Simulation summary

When LiSrAlF<sub>6</sub> (P-31c) is calculated with DFT (r2SCAN), the one-dimensional rms displacement of Li atoms at 298 K is 0.124 Å, the one-dimensional rms displacement of Sr atoms at 298 K is 0.098 Å, the one-dimensional rms displacement of Al atoms at 298 K is 0.091 Å and the one-dimensional rms displacement of F atoms at 298 K is 0.128 Å.

We ran DFT (r2SCAN) on BaZrN2 (P4/nmm) and found that its atomic volume is 18.3 Å3/atom.

When the (107) TiTa<sub>2</sub>Re<sub>2</sub> surface (I4/mmm) is calculated with DFT (PBEsol), the workfunction is 4.56 eV.

We ran r2SCAN+U on Co<sub>3</sub>Nb(PO<sub>4</sub>)<sub>4</sub> (Pm) and found that its incompressibility is 52 GPa.